First-principles data

r2SCAN+rVV10 run on 1T-VSe2 [P-3m1] finished: plasma frequency = 1.63 eV, rms Fermi velocity = 2.11 ×10⁵ m/s, resistivity times mean free path = 61.1 ×10⁻¹⁶ Ω m², lowest plasma frequency = 0.47 eV, highest plasma frequency = 1.97 eV, resistivity times mean free path along best axis = 43.9 ×10⁻¹⁶ Ω m²
DFT-r2SCAN run on γ-Cu5Zn8 finished: plasma frequency = 5.87 eV, rms Fermi velocity = 11.3 ×10⁵ m/s, resistivity times mean free path = 17.0 ×10⁻¹⁶ Ω m²
DFT-r2SCAN run on Ca2Pd9Bi [P4/mmm, tetragonal] finished: plasma frequency = 3.11 eV, rms Fermi velocity = 3.15 ×10⁵ m/s, resistivity times mean free path = 18.5 ×10⁻¹⁶ Ω m², lowest plasma frequency = 2.88 eV, highest plasma frequency = 3.21 eV, resistivity times mean free path along best axis = 17.7 ×10⁻¹⁶ Ω m²
DFT-r2SCAN run on ZrCrAl [Imma, orthorhombic] finished: plasma frequency = 2.00 eV, rms Fermi velocity = 2.23 ×10⁵ m/s, resistivity times mean free path = 29.5 ×10⁻¹⁶ Ω m², lowest plasma frequency = 1.73 eV, highest plasma frequency = 2.40 eV, resistivity times mean free path along best axis = 21.5 ×10⁻¹⁶ Ω m²
DFT-r2SCAN run on Ba3SrYb2Re2O12 [Cm] finished: plasma frequency = 1.06 eV, rms Fermi velocity = 1.14 ×10⁵ m/s, resistivity times mean free path = 54.6 ×10⁻¹⁶ Ω m², lowest plasma frequency = 1.02 eV, highest plasma frequency = 1.09 eV, resistivity times mean free path along best axis = 51.3 ×10⁻¹⁶ Ω m²
DFT-r2SCAN run on Y3CuSi3 [C2/m, monoclinic] finished: plasma frequency = 1.72 eV, rms Fermi velocity = 2.76 ×10⁵ m/s, resistivity times mean free path = 51.2 ×10⁻¹⁶ Ω m², lowest plasma frequency = 1.37 eV, highest plasma frequency = 2.03 eV, resistivity times mean free path along best axis = 33.9 ×10⁻¹⁶ Ω m²
DFT-r2SCAN run on Ta2NbIn [P4/mmm] finished: plasma frequency = 3.67 eV, rms Fermi velocity = 4.64 ×10⁵ m/s, resistivity times mean free path = 18.7 ×10⁻¹⁶ Ω m², lowest plasma frequency = 3.35 eV, highest plasma frequency = 4.25 eV, resistivity times mean free path along best axis = 13.9 ×10⁻¹⁶ Ω m²
DFT-r2SCAN run on Ti3Ru4Si [R-3m] finished: plasma frequency = 0.62 eV, rms Fermi velocity = 2.14 ×10⁵ m/s, resistivity times mean free path = 300 ×10⁻¹⁶ Ω m², lowest plasma frequency = 0.59 eV, highest plasma frequency = 0.63 eV, resistivity times mean free path along best axis = 286 ×10⁻¹⁶ Ω m²